Simulation summary

1. amorphous 93SiO$_{2}$–7ZrO$_{2}$ (mol%): r2SCAN+rVV10 (remark: a learned potential made the glass) vibrational entropy at 300 K 1.73 k_B per atom, zero-point energy 102 meV/atom